{"compound": "NaTaO₃(001)/Pb(001) interface", "method": "r2SCAN+rVV10", "interfacial distance [Å]": 2.60}
{"compound": "Sn-terminated SrSnO₃(010)/Ir(111) interface", "method": "r2SCAN+rVV10", "interfacial distance [Å]": 2.09}